First-principles data

compound  space group  functional  result
Mg2La2Cu2Si3Ge  C2  r2SCAN+SOC  calculated band gap 0.00 eV
Li2MnIrO6  C2  r2SCAN+U  mean Bader basin volume (Li) 3.0 Å³; mean Bader basin volume (Mn) 6.6 Å³; mean Bader basin volume (Ir) 10.7 Å³; mean Bader basin volume (O) 13.4 Å³
Sc5ZrPt4  P4/mmm  r2SCAN meta-GGA  states at Fermi level with spin-orbit coupling 0.60 per eV per atom; cohesive energy with spin-orbit coupling 5.64 eV/atom
Ca2NiO3Br  P4/nmm  r2SCAN+U+rVV10  states at the Fermi level per eV per atom of its element (Ca 3d) 0.013; states at the Fermi level per eV per atom of its element (Ni 3d) 0.26; states at the Fermi level per eV per atom of its element (O 2p) 0.24; states at the Fermi level per eV per atom of its element (Br 4p) 0.030